First-principles data

fluorine in an interstitial site at the Si(110)/SiO₂ interface, abrupt-interface model, 1.59×10¹⁴ cm⁻² | DFT (r2SCAN) (remark: another sort of site lies lower; an idealized interface; this method failed its lab check) | ΔE_seg (bulk Si → interface): -1.22 eV | upward shift of the SiO₂ band edges relative to silicon caused by the dopant: 0.25 eV